Calculated properties

[DFT (r2SCAN)] Ag3 Pd1 (#25): magnetic moment = 0.00 μB per formula unit
[PBEsol+SOC] Al1 Mo2 Ni1 (#65): magnetic moment = 0.17 μB per formula unit
[HSEsol] Re1 S6 Se2 V3 (#44) (remark: another spin order may be lower): total magnetic moment = 2.00 μB/formula unit
[DFT-PBEsol] Cu5 Ni6 Rh1 (#71) (remark: another spin order may be lower): net magnetic moment = 2.11 μB per formula unit
[DFT-PBEsol] C3 Nb4 Sn1 (#194): magnetic moment = 0.00 μB/formula unit
[hybrid DFT (HSE06)] Cu1 Mn1 Pt3 (#63) (remark: not the ground state): total magnetic moment = 4.77 μB/formula unit
[r2SCAN+rVV10] Ca2In2AlAs3Te (P63mc): magnetic moment = 0.00 μB/formula unit
[DFT (r2SCAN)] Cl3 F1 K2 V1 (#71) (remark: not the ground state): total spin moment per formula unit = 3.00 μB
[HISS] Al2 Co2 Si1 Sn1 (#74) (remark: another spin order may be lower): net magnetic moment = 1.27 μB per formula unit
[DFT (LDA)] Fe2 Pd3 Zn1 (#123) (remark: another spin order may be lower): total magnetic moment per formula unit = 6.57 μB
[DFT (r2SCAN)] Ni1 O7 Sr3 V1 (#107) (remark: another spin order may be lower): net magnetic moment = 0.94 μB/formula unit
[r2SCAN+rVV10] Mo1 Nb1 O6 Sr2 (#87): total magnetic moment = 0.00 μB/formula unit
[DFT (r2SCAN)] Er1 Eu3 Ga2 (#26) (remark: 4f moments left out; the magnetic order is undecided): magnetic moment = 6.91 μB/formula unit
[hybrid DFT (HSE06)] Ni8 Si1 (#139): total magnetic moment = 5.62 μB/formula unit
[DFT-PBE] Ba2 Cd1 P2 (#72): net moment = 0.00 μB/formula unit
[r2SCAN+rVV10] ScNbBi2 (P-3m1): total magnetic moment per formula unit = 0.00 μB
[DFT (r2SCAN)] Ba2MgB6O12 (R-3m): total spin moment = 0.00 μB per formula unit
[PBEsol+SOC] Fe5 Si1 (#164): net moment = 9.45 μB/formula unit
[LDA (VWN)] Co1 Fe2 Mn1 (#47): total spin moment = 0.00 μB per formula unit
[PBEsol+U] Co1 F6 Pt1 (#148): total magnetic moment = 3.00 μB per formula unit
[DFT (r2SCAN)] Tb2Co3Ge5 (Ibam) (remark: 4f moments left out): total magnetic moment = 0.91 μB per formula unit
[r2SCAN+rVV10] Rb2CaS2 (Ibam): magnetic moment = 0.00 μB/formula unit
[DFT (r2SCAN)] Ce1 Gd3 S4 (#12): magnetic moment = 5.91 μB/formula unit
[DFT (r2SCAN)] In1 Te4 Zr2 (#10): total magnetic moment per formula unit = 0.00 μB